trigonal SrMg2P2 (P-3m1, no. 164) was studied in r²SCAN+rVV10, where its volume of the unit cell (Z = 1) equals 115.1 Å³ and its volume per atom equals 23.02 Å³. rhombohedral Ta2RhZn (R-3m, no. 166) was studied in DFT-r2SCAN, where its volume of the unit cell (hexagonal axes) equals 1149 Å³ and its number of atoms in the cell equals 72. Within DFT-PBE, rhombohedral PbF3 (R-3, no. 148) is found to have a volume of the unit cell (hexagonal axes) of 359.5 Å³, a number of atoms in the cell of 24 and a volume per atom of 14.98 Å³. BaSr3Mn2Ti2O12 (P-4m2) was studied in DFT-r2SCAN, where its volume of the unit cell equals 232.0 Å³, its number of formula units Z equals 1 and its volume per atom equals 11.60 Å³. tetragonal MnCoPd3Ni3 (P-4m2, no. 115) was studied in DFT-PBEsol, where its volume of the unit cell equals 99.84 Å³, its number of atoms in the cell equals 8 and its volume per atom equals 12.48 Å³. CdI2-type magnesium dibromide was studied in PBEsol+D3, where its volume of the unit cell equals 77.38 Å³ and its number of atoms in the cell equals 3. Within DFT (LDA), trigonal Sn2Bi2STe4 (P-3m1, no. 164) is found to have a volume of the unit cell of 271.8 Å³ and a number of formula units Z of 1. monoclinic Rb2U3NpO12 (C2/m, no. 12) was studied in r²SCAN+U, where its volume of the unit cell equals 715.0 Å³ and its number of atoms in the cell equals 36. Within DFT-HSE06, rhombohedral Sr2Au3Pb (R-3m, no. 166) is found to have a volume of the unit cell (hexagonal axes) of 455.6 Å³ and a number of atoms in the cell of 18. triclinic Ge2P2S6 (P-1, no. 2) was studied in r²SCAN+rVV10, where its volume of the unit cell equals 222.8 Å³ and its number of atoms in the cell equals 10. Within DFT-r2SCAN, LaLuO3 (C2/m) is found to have a volume of the unit cell of 294.4 Å³ and a number of formula units Z of 4. Within SevenNet-l3i5 (machine-learned potential), SrAl2SnO6 (R3) is found to have a volume of the unit cell (hexagonal axes, 30 atoms) of 330.8 Å³. monoclinic FeCoSi2 (P2_1, no. 4) was studied in DFT-PBE, where its volume of the unit cell (Z = 2) equals 88.04 Å³. Within DFT-r2SCAN, tetragonal pentatungsten trisilicide (I4/mcm, no. 140) is found to have a volume of the unit cell (Z = 4) of 457.0 Å³. monoclinic KAlSb (C2/m, no. 12) was studied in DFT-r2SCAN, where its volume of the unit cell (Z = 4) equals 396.1 Å³. ReO3-type scandium(III) fluoride was studied in DFT-PBEsol, where its volume of the unit cell equals 65.28 Å³, its number of atoms in the cell equals 4 and its volume per atom equals 16.32 Å³. Within HSE06+D3, rhombohedral AlGeSe (R-3m, no. 166) is found to have a volume of the unit cell (hexagonal axes) of 417.2 Å³, a number of atoms in the cell of 18 and a volume per atom of 23.18 Å³. Within r²SCAN+rVV10, orthorhombic Ba2GeSiBN (Imm2, no. 44) is found to have a volume of the unit cell of 1179 Å³ and a number of formula units Z of 8. Ti3SeO5 (P31m) was studied in GFN1-xTB (tight binding) (remark: doubtful: it relaxed to a cell whose proportions differ from the given one's by over 8%), where its volume of the unit cell equals 112.0 Å³ and its number of formula units Z equals 1. Within r²SCAN+rVV10, tetragonal Cs5InTe4 (P-42m, no. 111) is found to have a volume of the unit cell (10 atoms) of 601.8 Å³. Within rev-vdW-DF2, rhombohedral Bi3Se4 (R-3m, no. 166) is found to have a volume of the unit cell (hexagonal axes) of 611.3 Å³, a number of formula units Z of 3 and a volume per atom of 29.11 Å³. Within r²SCAN+U, tetragonal Cs3Ni2I7 (I4/mmm, no. 139) is found to have a volume of the unit cell of 970.3 Å³ and a number of atoms in the cell of 24. orthorhombic Si2SeCl2 (Cmcm, no. 63) was studied in r²SCAN+D4, where its volume of the unit cell equals 550.4 Å³ and its number of atoms in the cell equals 20. Within PET-OMat-S (machine-learned potential), tetragonal URhSn5 (P4/mmm, no. 123) is found to have a volume of the unit cell (Z = 1) of 166.9 Å³.